DFT results

1. LiUNbO6 (P21/c): DFT-r2SCAN electron polaron level depth (E_CBM − ε_pol) 1.29 eV, electron self-trapping energy 0.55 eV
2. KBaSrYTi4O12 (Pmm2): DFT-r2SCAN electron polaron level depth (E_CBM − ε_pol) 0.51 eV, electron self-trapping energy 0.01 eV, energy level below the CBM of an electron self-trapped on Ti 0.51 eV